DFT results

[r2SCAN] disodium disulfate (P-1): theoretical direct band gap = 6.26 eV
[HSE06] GaCa3As3 (Cmce): theoretical direct band gap = 1.03 eV, theoretical SOC-corrected band gap = 0.96 eV